{"formula": "NbWNi14", "sg": "P4/mmm", "xc": "r²SCAN+SOC", "μ₀M_spin [T]": 0.25}